{"formula": "CdCl2-type NiI2", "xc": "HSE06+D3", "remark": "in its own antiferromagnetic order", "total magnetic moment [μB per formula unit]": 0.00}
{"formula": "Co4Ni3Cu", "sg": "Pmmm", "xc": "DFT (LDA)", "remark": "another spin order may be lower", "magnetic moment [μB/formula unit]": 7.98}
{"formula": "BaBeSiO2F4", "sg": "P21/m", "xc": "DFT-r2SCAN", "total spin moment per formula unit [μB]": 0.00}
{"formula": "FeSi2", "sg": "C2/m", "xc": "DFT-r2SCAN", "total spin moment [μB/formula unit]": 0.11}
{"formula": "Pr2CoScO6", "sg": "P2_1/c", "xc": "DFT-r2SCAN", "remark": "4f moments left out", "total magnetic moment [μB/formula unit]": 0.00}
{"formula": "WMo5BC3", "sg": "Amm2", "xc": "DFT-r2SCAN", "net magnetic moment per formula unit [μB]": 0.00}
{"formula": "Dy3Hg4Cd", "sg": "P4/mmm", "xc": "r2SCAN+rVV10", "remark": "4f moments left out", "total spin moment per formula unit [μB]": 0.00}
{"formula": "CsSbTe2", "sg": "R3m", "xc": "r2SCAN+rVV10", "magnetic moment [μB/formula unit]": 0.00}
{"formula": "TiVO4", "sg": "Pmma", "xc": "WC", "total spin moment per formula unit [μB]": 0.95}
{"formula": "Na2CoV2O4F6·2H2O", "sg": "P2_1/c", "xc": "r2SCAN+U", "magnetic moment [μB/formula unit]": 3.00}
{"formula": "CuSiS3", "sg": "C2/m", "xc": "DFT-HSE06", "remark": "another spin order may be lower", "total spin moment [μB per formula unit]": 1.0}
{"formula": "FeCo3Pd2", "sg": "P3m1", "xc": "DFT (LDA)", "remark": "another spin order may be lower", "magnetic moment per formula unit [μB]": 8.22}
{"formula": "KCrF3", "sg": "C2/m", "xc": "r2SCAN+U", "magnetic moment [μB/formula unit]": 0.00}
{"formula": "CuMn2O6", "sg": "Pnnm", "xc": "r2SCAN+U", "magnetic moment [μB per formula unit]": 3.00}
{"formula": "MgAlAsSe", "sg": "P3m1", "xc": "DFT-HSE06", "magnetic moment [μB/formula unit]": 0.00}
{"formula": "MnNiIr2", "sg": "P4/mmm", "xc": "DFT-r2SCAN", "magnetic moment per formula unit [μB]": 0.00}
{"formula": "GdTiVB6", "sg": "Pmma", "xc": "DFT-PBE", "total spin moment per formula unit [μB]": 6.91}
{"formula": "PbCaZrRuO6", "sg": "F-43m", "xc": "DFT-PBE", "remark": "another spin order may be lower", "total magnetic moment per formula unit [μB]": 2.0}
{"formula": "Sr5GeAs2", "sg": "Pnma", "xc": "DFT-HSE06", "net magnetic moment [μB/formula unit]": 0.00}
{"formula": "Al31Ge16BiS16", "sg": "P2", "xc": "r2SCANh", "magnetic moment [μB per formula unit]": 0.00}
{"formula": "MgCr2P4O14", "sg": "P-1", "xc": "PBE+U", "remark": "another spin order may be lower", "magnetic moment per formula unit [μB]": 6.01}
{"formula": "AuCdSn", "sg": "F-43m", "xc": "DFT-r2SCAN", "total magnetic moment per formula unit [μB]": 0.00}
{"formula": "KHS", "sg": "R3m", "xc": "DFT-PBE", "net magnetic moment per formula unit [μB]": 0.00}
{"formula": "3R-ZnIn2S4", "xc": "optB86b-vdW", "total magnetic moment [μB/formula unit]": 0.00}
{"formula": "Cd3(AsO4)2", "sg": "P2_1/c", "xc": "r2SCAN+rVV10", "net magnetic moment [μB per formula unit]": 0.00}
{"formula": "RbKGe2I6", "sg": "P2_1", "xc": "DFT-r2SCAN", "magnetic moment [μB per formula unit]": 0.00}
{"formula": "Ti8ON4", "sg": "P-4m2", "xc": "DFT-r2SCAN", "magnetic moment per formula unit [μB]": 0.00}
{"formula": "MgCd2ZnO4", "sg": "Imma", "xc": "DFT-r2SCAN", "net moment [μB/formula unit]": 0.00}
{"formula": "Sc10Ga3As3", "sg": "P-62m", "xc": "DFT-r2SCAN", "net magnetic moment [μB/formula unit]": 1.08}
{"formula": "MgFe2Ni3Sb3", "sg": "Imm2", "xc": "DFT-r2SCAN", "remark": "the magnetic order is undecided", "magnetic moment [μB per formula unit]": 8.54}
{"formula": "ZrO2", "sg": "P6_3/mmc", "xc": "DFT-r2SCAN", "total spin moment [μB per formula unit]": 0.00}
{"formula": "TiCr2CN2", "sg": "P3m1", "xc": "AM05", "magnetic moment [μB per formula unit]": 0.00}